Simulation summary

Crystal & Space group & Method & Result \\
\hline
Nb$_3$Si$_2$ & P4/mbm & PET-OMAD-S (machine-learned potential) & cell volume V (10 atoms) 155.9 Å³ \\
Li$_4$Zn$_3$ & I4/mmm & DFT-PBEsol & unit cell volume (14 atoms) 212.1 Å³; volume per atom 15.15 Å³ \\
MnTh2N2 & I4/mmm & r²SCAN+rVV10 & cell volume (Z = 2) 220.2 Å³ \\
antimonyl iodide (SbOI) & Cmce & vdW-DF3-opt2 & volume of the unit cell 565.0 Å³; number of formula units Z 8; volume per atom 23.54 Å³ \\
Hf$_2$CoPd$_3$Ge$_3$ & Amm2 & DFT-HSE06 & unit cell volume 284.7 Å³; number of formula units Z 2 \\
Mo5SiAs2 & I4/mcm & DFT-r2SCAN & unit-cell volume (Z = 4) 472.0 Å³; volume per atom 14.75 Å³ \\
CsVOCl$_4$ & C2 & mBEEF & volume of the unit cell (Z = 2) 409.2 Å³ \\
PbO2 & I41/amd & MACE-MPA-0 (machine-learned potential) & volume of the unit cell 199.7 Å³; number of atoms in the cell 12 \\
NaIrS$_2$ & P$\bar{3}$m1 & DFT-PBEsol & unit-cell volume (Z = 1) 71.20 Å³; volume per atom 17.80 Å³ \\
MgIrZn$_2$ & I$\bar{4}$m2 & DFT-PBEsol & unit cell volume (Z = 2) 114.2 Å³ \\
HgZn$_3$S$_3$Te & Cm & SevenNet-l3i5 (machine-learned potential) & volume of the conventional unit cell 384.4 Å³; number of atoms in the cell 16; volume per atom 24.02 Å³ \\
Sc$_4$V$_{23}$HgGe$_{24}$ & C2 & DFT-r2SCAN & conventional cell volume 1591 Å³; number of atoms in the cell 104; volume per atom 15.30 Å³ \\
Ga$_3$N$_2$P & Cmc2$_1$ & DFT-PBEsol & cell volume 330.9 Å³; number of formula units Z 4 \\
Hf$_4$Al$_2$Si$_3$Ge & Cm & DFT-PBEsol & unit cell volume 333.0 Å³; number of atoms in the cell 20 \\
TaAg & Cmme & MACE-MPA-0 (machine-learned potential) & unit cell volume 144.8 Å³; number of atoms in the cell 8 \\
dimagnesium titanate (Mg$_2$TiO$_4$) & I$\bar{4}$2d & DFT-PBEsol & unit cell volume 353.2 Å³; number of formula units Z 4; volume per atom 12.61 Å³ \\
Li2Mg(CO3)2·2H2O & P21/c & r²SCAN+rVV10 & volume of the conventional unit cell (Z = 2) 295.1 Å³ \\
stannite AZTS & - & SevenNet-0 (machine-learned potential) & cell volume 378.7 Å³; number of formula units Z 2 \\
Pb$_3$Sn$_2$O$_7$ & I4/mmm & optB88-vdW & unit cell volume 365.6 Å³; number of atoms in the cell 24 \\
Zr$_3$MnGa$_3$ & C2/m & DFT-r2SCAN & unit cell volume (Z = 4) 519.4 Å³ \\
Ru2RhCoAl4 & P4/mmm & DFT-PBE & conventional cell volume 104.6 Å³; number of formula units Z 1 \\
Ba$_2$PbTi$_4$SnO$_{12}$ & Pmm2 & DFT-r2SCAN & volume of the conventional unit cell 257.6 Å³; number of atoms in the cell 20; volume per atom 12.88 Å³ \\
Sr6Al4As5P3 & P1 & DFT-r2SCAN & unit cell volume (18 atoms) 471.8 Å³ \\
BaAu$_2$AgZn$_2$ & P$\bar{3}$m1 & DFT-PBEsol & volume of the unit cell (6 atoms) 128.0 Å³; volume per atom 21.33 Å³ \\
Ta$_2$NbN$_3$ & P$\bar{6}$ & rVV10 & volume of the unit cell 70.75 Å³; number of formula units Z 1; volume per atom 11.79 Å³ \\
FeCoPtNi & I-4m2 & PET-OMat-S (machine-learned potential) & unit cell volume 99.15 Å³; number of atoms in the cell 8 \\
Sr$_4$ZrTi$_3$O$_{12}$ & I4mm & DFT-r2SCAN & volume of the conventional unit cell 502.4 Å³; number of formula units Z 2 \\
Cr$_3$Ge & Fm$\bar{3}$m & PET-OMat-S (machine-learned potential) & volume of the conventional unit cell (16 atoms) 204.7 Å³; volume per atom 12.79 Å³ \\
YBi$_3$O$_4$Se$_2$ & Amm2 & r²SCAN+rVV10 & cell volume (20 atoms) 360.9 Å³ \\
HoRh & Pm$\bar{3}$m & optB88-vdW & volume of the unit cell 39.18 Å³; number of atoms in the cell 2 \\
SrRhNiGa$_2$ & I$\bar{4}$m2 & DFT-HSE06 & unit-cell volume (10 atoms) 188.2 Å³ \\
HfVO$_4$ & Pc & DFT-PBE & cell volume V 129.0 Å³; number of formula units Z 2 \\